| crystal | symmetry | case | functional | remark | result | lab value |
|---|---|---|---|---|---|---|
| BaCaLa2In4 | R-3m | - | r²SCAN | - | shortest La–In bond length 3.34 Å; shortest Ca–In bond length 3.35 Å; shortest Ba–In bond length 3.52 Å | - |
| La$_{2}$MgO$_{6}$Si | R$\bar{3}$, #148 | - | r²SCAN+U | - | density 6.40 g cm⁻³; E$_{hull}$ (compound itself excluded from the hull) 38 meV/atom | - |
| Hf2WAl | P4/mmm | - | r²SCAN | - | Hf 5d contribution to N(E$_{F}$) in states per eV per Hf atom 0.40; W 5d contribution to N(E$_{F}$) in states per eV per W atom 0.65; Al 3p contribution to N(E$_{F}$) in states per eV per Al atom 0.27 | - |
| SrMgNiH4 | P213 | - | r²SCAN | - | mean Sr Bader volume 19.0 Å^3; mean Mg Bader volume 6.2 Å^3; mean Ni Bader volume 17.5 Å^3; mean H Bader volume 9.6 Å^3 | - |
| Ga$_{2}$GeO$_{5}$ | Pnnm, #58 | conduction-band electrons | r²SCAN with spin–orbit coupling | - | thermoelectric power at 300 K and a carrier density of 1e+18 cm⁻³ -346 μV K⁻¹; thermoelectric power at 300 K and a carrier density of 1e+19 cm⁻³ -162 μV K⁻¹; thermoelectric power at 300 K and a carrier density of 1e+20 cm⁻³ -45 μV K⁻¹ | - |
| AsGePZn | I2$_{1}$2$_{1}$2$_{1}$, #24 | (001) surface plane, terminated by half a plane of As over ZnGe | r²SCAN | - | surface energy σ 0.83 J m-2 | - |
| BV | Pnma, #62 | - | r²SCAN+rVV10 | - | density 5.72 g cm⁻³; E$_{hull}$ (compound itself excluded from the hull) 9 meV/atom; energy of cohesion 6.52 eV/atom; density of states at the Fermi energy 0.24 per eV per atom | BV (Cmcm): density 5.6 g/cm³ |
| CdCsH$_{6}$Rh | P312, #149 | - | r²SCAN | - | volume per atom 15.0 Å3/atom | - |
| CoZnZr$_{4}$ | P4/mcc, #124 | - | r²SCAN | - | plasma frequency ω$_{p}$ 2.73 eV; r.m.s. Fermi speed 2.05 ×10⁵ m/s; resistivity–mean free path product (ρλ) 14.9 ×10⁻¹⁶ Ω m²; ħω_p,min 2.61 eV; ω$_{p}$,max 2.95 eV; product of bulk resistivity and mean free path (ρ$_{0λ}$) along the optimal axis 12.4 ×10⁻¹⁶ Ω m² | - |
| Ba$_{2}$Bi$_{2}$Ca | Cmc2$_{1}$, #36 | Ca$_{i}$ defect | HSE06 | further charges may be stable | (2+/+) double donor level above the valence band 1.28 eV; (2+/+) double donor level below the conduction band 0.09 eV; (+/0) donor level above the valence band 1.34 eV; (+/0) donor level below the conduction band 0.02 eV | - |
| CaO$_{8}$V$_{4}$ | Cm, #8 | - | r²SCAN | - | shortest V–O bond length 1.78 Å; shortest Ca–O bond length 2.36 Å | - |
| Rh4PdBe5 | P4/mmm | - | r²SCAN | - | real relative permittivity (n² − k²) at 633 nm -7.6; ε″(633 nm) 9.7 | - |